Computed values

r²SCAN+U, scaled to measurement gives forsterite (Mg2SiO4) (Pnma) a r²SCAN+U emission energy Eem of Mn²⁺ of 1.94 eV.